DFT results

formula; space group; case; functional; remark; result
pre-perovskite lead titanium oxide; -; V_{Pb}; r2SCAN with HSE06 band edges; further charges may be stable; "zero phonon line (electron capture at charge +1) 2.66 eV; relaxation energy (electron capture at charge +1) 1.13 eV; mean phonon energy (electron capture at charge +1) 82 meV; lower bound on the Huang Rhys factor (electron capture at charge +1) 13.8; classical barrier to nonradiative capture (electron capture at charge +1) 0.52 eV; emission peak if radiative (electron capture at charge +1) 1.53 eV"
Ti3Pd4Sb4; I-42m; -; r2SCAN + spin-orbit coupling; The undoped crystal's own electrons and holes change the coefficient by 10 μV/K or more up to 10¹⁸ per cm³ at 600 K and up to 10¹⁹ at 900 K, and the second set's often at heavier doping and lower temperature too. Those values hang on the gap, and on giving electrons and holes the same relaxation time; "undoped Seebeck coefficient with scattering by density of states (600 K) 68 μV/K; undoped Seebeck coefficient with scattering by density of states (900 K) 78 μV/K"
P63/mmc Ru(10-10) on Fm-3m GeTe(100); -; -; r2SCAN+rVV10 with HSE06 band edges; this method failed a lab check: a barrier's change between two metals on one substrate; "electron barrier 0.39 eV; hole barrier -0.10 eV"
triclinic VNiO3; P-1, triclinic; -; DFT-HSE06; -; theoretical least direct gap 2.72 eV
orthorhombic Al2ZnY2; Immm, orthorhombic; -; DFT-r2SCAN; -; "width of hyperbolic range 0.00 eV; mean interband ε2 from 800 to 2500 nm 28"
Ca2Bi; I4/mmm; -; r2SCAN + spin-orbit coupling; The undoped crystal's own electrons and holes change the coefficient by 10 μV/K or more up to 10¹⁹ per cm³ at 300 K, up to 10²⁰ at 600 K and up to 10²¹ at 900 K, and the second set's often at heavier doping and lower temperature too. Those values, of which some even have their sign reversed, hang on the gap, and on giving electrons and holes the same relaxation time. r2SCAN usually makes a gap too narrow. HSE06 gives these bands a gap of 0.44 eV; "undoped conductivity over relaxation time (300 K) 0.32 ×10¹⁸ per Ω m s; undoped conductivity over relaxation time (600 K) 2.6 ×10¹⁸ per Ω m s; undoped conductivity over relaxation time (900 K) 6.1 ×10¹⁸ per Ω m s"
rhombohedral BaSeF6; R-3m, rhombohedral; holes; HSE06 + spin-orbit coupling; -; "Seebeck coefficient at 600 K (doping 1e+18 per cm³) 762 μV/K; Seebeck coefficient at 600 K (doping 1e+19 per cm³) 564 μV/K; Seebeck coefficient at 600 K (doping 1e+20 per cm³) 366 μV/K; Seebeck coefficient at 600 K (doping 1e+21 per cm³) 176 μV/K"
Ge2SbO6; C2/c; -; DFT-r2SCAN; -; "mean Bader charge (Ge) 2.51 e; mean Bader charge (Sb) 2.56 e; mean Bader charge (O) -1.26 e"
orthorhombic In5PdMg2; Cmcm, orthorhombic; -; DFT-r2SCAN; -; "field gradient Vzz (Mg) 1.28 ×10²¹ V/m²; field gradient's asymmetry (Mg) 0.15; quadrupole coupling size (Mg) 6.15 MHz; highest NQR line (Mg) 1.84 MHz; field gradient Vzz (Pd) 3.18 ×10²¹ V/m²; field gradient's asymmetry (Pd) 0.68"
monoclinic CrTeSe4; P2/m, monoclinic; -; r2SCAN+rVV10; -; "rms displacement at 298 K (Cr, a) 0.110 Å; rms displacement at 298 K (Cr, b) 0.081 Å; rms displacement at 298 K (Cr, c) 0.080 Å; rms displacement at 298 K (Te, a) 0.126 Å; rms displacement at 298 K (Te, b) 0.084 Å; rms displacement at 298 K (Te, c) 0.089 Å"
cubic GaInMg2; Fm-3m, cubic; -; DFT-r2SCAN; -; "absorption of a small sphere in water (400 to 700 nm) 9.3 μm²/μm³; absorption of a small sphere in water (700 to 1350 nm) 0.40 μm²/μm³"
hexagonal RhNd2Si3; P6/mmm, hexagonal; -; DFT-r2SCAN; -; resistivity times mean free path along worst axis 25.5 ×10⁻¹⁶ Ω m²
monoclinic Al3Cu2Ca2; C2/m, monoclinic; -; DFT-r2SCAN; -; "absorption of a small sphere in water (400 to 700 nm) 19 μm²/μm³; absorption of a small sphere in water (700 to 1350 nm) 5.7 μm²/μm³"
monoclinic Tl3NaRb2Br6; C2/m, monoclinic; -; r2SCAN+rVV10 shifted to the HSE06 gap; -; "refractive index at long wavelengths 1.90; electronic permittivity 3.60; refractive index at 589 nm 1.96; birefringence at long wavelengths 0.008; birefringence at 589 nm 0.010; Abbe number 21"
monoclinic InRb3O3; C2/m, monoclinic; -; DFT-r2SCAN; -; "electron mass (at 13° from [101]) 0.39 m_e; electron mass (along b) 0.41 m_e; electron mass (at 7° from [10−1]) 0.49 m_e"
monoclinic MnNiO3; C2/m, monoclinic; -; DFT-r2SCAN; -; energy of formation -1.6 eV per atom
orthorhombic GaSc6YN8; Pmm2, orthorhombic; neutral V_{Sc} (site 2 of 6), 32-atom cell, from the pure elements; SevenNet-l3i5+D3(BJ) (machine-learned potential); -; defect formation energy 8.7 eV
monoclinic ZnHgS2; Cm, monoclinic; S_{Zn}, site 2a at 0.49 0 0.48; r2SCAN with HSE06 band edges; further charges may be stable; emission width at 300 K (electron capture at charge +1) 0.35 eV
HfZrTa4Mo2C6; Pm; -; MACE-MPA-0 (machine-learned potential); -; volume 12 Å³ per atom
monoclinic FePS; P2_1/c, monoclinic; -; a photodiode's simulation (drift-diffusion, with HSE06's gap and carriers and r2SCAN's spectrum); -; bandwidth-efficiency product 0.00 GHz
orthorhombic PdTi3N; Cmcm, orthorhombic; -; DFT-r2SCAN; -; "mean Bader basin volume (Ti) 10.8 Å³; mean Bader basin volume (Pd) 24.3 Å³; mean Bader basin volume (N) 11.6 Å³"
hexagonal Ru2Ta; P-6m2, hexagonal; -; PET-OMAD-S (machine-learned potential); -; lowest optical phonon at the zone centre (negative if imaginary) 30.90 cm⁻¹
monoclinic SnThCs2Te4; P2/m, monoclinic; -; r2SCAN+rVV10; -; "electron mass (along b) 0.42 m_e; electron mass (along [101]) 0.65 m_e; electron mass (at 8° from [10−1]) 5.9 m_e"
cubic Sm3RbF10; Fm-3m, cubic; at 600 K; DFT-r2SCAN; -; "lattice thermal conductivity 1.6 W/(m K); isotopically pure lattice thermal conductivity 1.6 W/(m K); lattice thermal conductivity in 100 nm grains 1.3 W/(m K); lattice thermal diffusivity 0.58 mm²/s; isochoric heat capacity 2.68 MJ/(m³ K); heat capacity weighted anharmonic linewidth percent of frequency 7.9"